At the r²SCAN level, Tl2P2S6 (Immm) shows a Tl rms displacement from equilibrium along a, ⟨u_a²⟩^(1/2), at 298 K of 0.245 Å, a √⟨u_b²⟩ of Tl at 298 K of 0.194 Å, a root-mean-square displacement of thallium along the c axis at 298 K of 0.214 Å, a P rms displacement from equilibrium along a, ⟨u_a²⟩^(1/2), at 298 K of 0.143 Å, a √⟨u_b²⟩ of P at 298 K of 0.147 Å and a root-mean-square displacement of phosphorus along the c axis at 298 K of 0.122 Å.